Calculated properties

[r2SCAN meta-GGA] hexagonal SrCoGa₃ in P6₃/mmc: energy above the convex hull = 96 meV atom⁻¹, atomisation energy per atom = 3.35 eV/atom, N(EF) = 0.23 per eV per atom, unrenormalized Sommerfeld coefficient γ0 = 2.70 mJ/(mol K²), ρ = 6.18 g/cm³
[r2SCAN meta-GGA] tetragonal BaCu₂Al₉ in I4₁/amd: energy above the convex hull = 64 meV atom⁻¹, atomisation energy per atom = 3.67 eV/atom, N(EF) = 0.35 per eV per atom, unrenormalized Sommerfeld coefficient γ0 = 9.8 mJ/(mol K²), ρ = 4.00 g/cm³
[r2SCAN+U] orthorhombic CaBiCr₂O₆ in Pmn2₁: energy above the convex hull = 36 meV atom⁻¹, N(EF) = 0.16 per eV per atom, unrenormalized Sommerfeld coefficient γ0 = 3.8 mJ/(mol K²), ρ = 6.73 g/cm³, formation energy per atom including spin-orbit coupling = -2.213 eV/atom
[r2SCAN meta-GGA] DyBe13 in Fm-3c: energy above the convex hull = 0.0 meV atom⁻¹, N(EF) = 0.17 per eV per atom, unrenormalized Sommerfeld coefficient γ0 = 5.7 mJ/(mol K²), ρ = 3.52 g/cm³; vs lab value: density 3.459 g/cm³ (X-ray density)
[PBEsol+DMFT] HfZrCo2Ni2Zn2 in P-4m2: Sommerfeld coefficient γ = 18.720 mJ/(mol K²)
[r2SCAN meta-GGA] trigonal Y₃As₂P in P3̄m1: energy above the convex hull = 3 meV atom⁻¹, atomisation energy per atom = 5.41 eV/atom, N(EF) = 0.08 per eV per atom, unrenormalized Sommerfeld coefficient γ0 = 1.08 mJ/(mol K²), ρ = 5.14 g/cm³
[r2SCAN meta-GGA] tetragonal La₂CuAu₄Ga₃ in P4̄m2: energy above the convex hull = 27 meV atom⁻¹, atomisation energy per atom = 4.07 eV/atom, N(EF) = 0.44 per eV per atom, unrenormalized Sommerfeld coefficient γ0 = 10.3 mJ/(mol K²), ρ = 10.8 g/cm³, formation energy per atom including spin-orbit coupling = -0.699 eV/atom
[r2SCAN meta-GGA] orthorhombic Sc₄BiSe₂ in Cmcm: energy above the convex hull = 51 meV atom⁻¹, atomisation energy per atom = 4.63 eV/atom, N(EF) = 0.55 per eV per atom, unrenormalized Sommerfeld coefficient γ0 = 9.17 mJ/(mol K²), ρ = 5.71 g/cm³, formation energy per atom including spin-orbit coupling = -1.269 eV/atom